compound & space group & functional & result \\
\hline
tetragonal Ca$_5$Rh$_2$Sn & No. 140 & r2SCAN & unit-cell volume (Z = 4) 869.1 Å³ \\
double perovskite Cs$_2$AgAuCl$_6$ & No. 139 & PBE & unit-cell volume (20 atoms) 641.8 Å³ \\
TaNbC2 & R3m & r2SCAN & unit-cell volume (hexagonal axes) 136.7 Å³; number of formula units Z 3; volume per atom 11.39 Å³ \\
tetragonal Al$_2$TaRu$_3$ & No. 123 & vdW-DF-cx & unit-cell volume (6 atoms) 84.70 Å³ \\
LaNi & Cmcm & r2SCAN & unit-cell volume (8 atoms) 181.9 Å³ \\
Be2Ge2PAs3 & C2 & SCAN0 & unit-cell volume 299.9 Å³; number of atoms in the cell 16 \\
orthorhombic HfZrB$_4$ & No. 71 & MACE-MPA-0 (machine-learned potential) & unit-cell volume 122.6 Å³; number of atoms in the cell 12 \\
CaSc2O3 & P-3m1 & r2SCAN & unit-cell volume (6 atoms) 70.50 Å³; volume per atom 11.75 Å³ \\
trigonal SrMg$_2$Cl$_6$ & No. 162 & r2SCAN+rVV10 & unit-cell volume 223.9 Å³; number of atoms in the cell 9 \\
rock-salt lutetium monosulfide & No. 225 & r2SCAN & unit-cell volume 154.1 Å³; number of atoms in the cell 8; volume per atom 19.26 Å³ \\
monoclinic HfTi$_3$N$_4$ & No. 12 & PET-OMAD-S (machine-learned potential) & unit-cell volume 157.9 Å³; number of atoms in the cell 16 \\
tetragonal Mg$_2$SnSiN$_4$ & No. 121 & MACE-MPA-0+D3(BJ) (machine-learned potential) & unit-cell volume 193.7 Å³; number of atoms in the cell 16; volume per atom 12.11 Å³ \\
Pt & I4/mmm & MACE-MPA-0 (machine-learned potential) & unit-cell volume (2 atoms) 31.85 Å³ \\
orthorhombic Ta$_3$Nb$_3$Ir$_2$ & No. 25 & r2SCAN & unit-cell volume (8 atoms) 136.2 Å³ \\
triclinic Al$_5$Ge$_3$ & No. 1 & MACE-MPA-0 (machine-learned potential) & unit-cell volume (8 atoms) 167.1 Å³ \\
monoclinic Rb$_2$Gd$_4$Cu$_4$S$_9$ & No. 12 & r2SCAN & unit-cell volume (Z = 2) 842.1 Å³ \\
tetragonal thorium diantimonide & No. 129 & PBE & unit-cell volume (6 atoms) 178.9 Å³ \\
LiNO2 & Imm2 & PBEsol+D3 & unit-cell volume 78.58 Å³; number of atoms in the cell 8 \\
hexagonal W$_2$SeS$_3$ & No. 187 & r2SCAN+rVV10 & unit-cell volume 224.6 Å³; number of formula units Z 2 \\
hexagonal Ti$_4$SiC$_2$As & No. 187 & r2SCAN & unit-cell volume (8 atoms) 105.0 Å³; volume per atom 13.12 Å³ \\
monoclinic GeAs$_2$O$_7$ & No. 5 & r2SCAN+rVV10 & unit-cell volume 229.2 Å³; number of atoms in the cell 20; volume per atom 11.46 Å³ \\
orthorhombic Sc$_{12}$FeIn$_3$ & No. 65 & r2SCAN & unit-cell volume (Z = 4) 1445 Å³ \\
rhombohedral In$_5$Sb$_4$As & No. 160 & LDA & unit-cell volume (hexagonal axes, 30 atoms) 972.4 Å³; volume per atom 32.41 Å³ \\
1T'''-molybdenum disulphide & - & r2SCAN+rVV10 & unit-cell volume 165.4 Å³; number of atoms in the cell 9; volume per atom 18.38 Å³ \\
orthorhombic GeSiO$_4$ & No. 31 & r2SCAN & unit-cell volume 102.4 Å³; number of formula units Z 2 \\
tetragonal SiTa & No. 119 & PBE & unit-cell volume 67.71 Å³; number of formula units Z 2 \\
cubic barium & No. 225 & r2SCAN & unit-cell volume (4 atoms) 270.0 Å³ \\
hexagonal BaAuBi & No. 194 & r2SCAN+rVV10 & unit-cell volume 193.4 Å³; number of formula units Z 2 \\
Ta8CoNi3Al12 & R-3m & r2SCAN & unit-cell volume (hexagonal axes, 72 atoms) 1050 Å³ \\
rhombohedral RuNi & No. 166 & PBEsol & unit-cell volume (hexagonal axes, 12 atoms) 145.2 Å³ \\
EuIrGe3 & I4mm & AM05 & unit-cell volume 191.6 Å³; number of formula units Z 2; volume per atom 19.16 Å³ \\
orthorhombic thallium formate & No. 63 & r2SCAN & unit-cell volume 304.0 Å³; number of formula units Z 4; volume per atom 15.20 Å³ \\